* Ta2RuPdSn2 (I-42d), 99Ru Mössbauer spectrum: r²SCAN δ(Ru) relative to metallic Ru -0.02 mm/s, Ru quadrupole coupling constant 0.09 mm/s, electric field gradient V_zz at Ru 1.15 ×10²¹ V/m², EFG asymmetry (Ru) 0.00
* C12H8I4N2O2Ru (P-1), recoil-free γ-ray resonance absorption by ruthenium-99: r2SCAN+rVV10 δ(Ru) relative to metallic Ru -0.19 mm/s, Ru quadrupole coupling constant 1.05 mm/s, electric field gradient V_zz at Ru 13.6 ×10²¹ V/m², EFG asymmetry (Ru) 0.03
* Ca2Ru2Zn15 (R-3m), recoil-free γ-ray resonance absorption by ruthenium-99: r²SCAN δ(Ru) relative to metallic Ru -0.49 mm/s, Ru quadrupole coupling constant 0.81 mm/s, electric field gradient V_zz at Ru 10.5 ×10²¹ V/m², EFG asymmetry (Ru) 0.01
* Sc4RuTe (P2_1/m), recoil-free γ-ray resonance absorption by ruthenium-99: r²SCAN δ(Ru) relative to metallic Ru 0.15 mm/s, Ru quadrupole coupling constant 0.83 mm/s, electric field gradient V_zz at Ru 10.7 ×10²¹ V/m², EFG asymmetry (Ru) 0.35
* CaRuRhB2 (I-4m2), recoil-free γ-ray resonance absorption by ruthenium-99: r²SCAN δ(Ru) relative to metallic Ru -0.15 mm/s, Ru quadrupole coupling constant 0.99 mm/s, electric field gradient V_zz at Ru 12.7 ×10²¹ V/m², EFG asymmetry (Ru) 0.00
* RhRuF6 (R-3), recoil-free γ-ray resonance absorption by ruthenium-99: r²SCAN δ(Ru) relative to metallic Ru -0.73 mm/s, Ru quadrupole coupling constant 1.37 mm/s, electric field gradient V_zz at Ru 17.7 ×10²¹ V/m², EFG asymmetry (Ru) 0.01